Simulation summary

Calculations on Zr2GeAsTe2 in P-4m2 with r2SCAN+rVV10 yield a volume of the conventional unit cell of 142.7 Å³ and a number of formula units Z of 1.
With r2SCAN+rVV10, we obtain for Rb3Pt2Sc3S10 in Cm a conventional cell volume (Z = 2) of 900.0 Å³.
With PBEsol, we obtain for In3Ga2P4As in I-4m2 a volume of the unit cell (20 atoms) of 473.6 Å³.
With SevenNet-l3i5 (machine-learned potential), we obtain for SrCaSe3S in Aem2 a volume of the unit cell of 609.9 Å³ and a number of formula units Z of 4.
With r2SCANh, we obtain for Sn2P2Se6 in P2_1/c a cell volume (20 atoms) of 541.0 Å³.
With r2SCAN, we obtain for RhNi2Co3 in P4/mmm a cell volume V of 68.43 Å³ and a number of atoms in the cell of 6.
With HSE06+D3, we obtain for Al3AsSe3 in Cm a cell volume V of 326.3 Å³, a number of atoms in the cell of 14 and a volume per atom of 23.31 Å³.
With PBEsol, we obtain for wolframite-type FeMoO4 a cell volume V of 126.4 Å³ and a number of atoms in the cell of 12.
With PET-OMat-S (machine-learned potential), we obtain for Mg4SnSiO8 in F-43m a conventional cell volume (56 atoms) of 601.0 Å³.
Calculations on Gd2CuTiO6 in P21/m with r2SCAN+U yield a volume of the unit cell (Z = 4) of 464.4 Å³ and a volume per atom of 11.61 Å³.
With r2SCAN, we obtain for NbRu3 in I4/mmm a unit cell volume (8 atoms) of 116.4 Å³ and a volume per atom of 14.55 Å³.
Calculations on CsRbF2 in R-3m with PET-OMAD-S (machine-learned potential) yield a unit cell volume (hexagonal axes) of 289.8 Å³, a number of atoms in the cell of 12 and a volume per atom of 24.15 Å³.
With PBE, we obtain for Ge7Si3 in R3m a cell volume (hexagonal axes) of 680.1 Å³, a number of formula units Z of 3 and a volume per atom of 22.67 Å³.
With r2SCAN, we obtain for Be2Te3O8 in C2/c a conventional cell volume (Z = 4) of 770.1 Å³.
With r2SCAN, we obtain for Cr2Pd9In in P4/mmm a cell volume V of 181.8 Å³ and a number of formula units Z of 1.
With EAM (force field), we obtain for WTaAl2 in P3m1 a unit-cell volume (Z = 3) of 210.3 Å³ and a volume per atom of 17.52 Å³.